{"formula": "SiCO4", "sg": "P63mc", "xc": "DFT-PBEsol", "volume of the conventional unit cell [Å³]": 161.8, "number of atoms in the cell": 12, "volume per atom [Å³]": 13.48}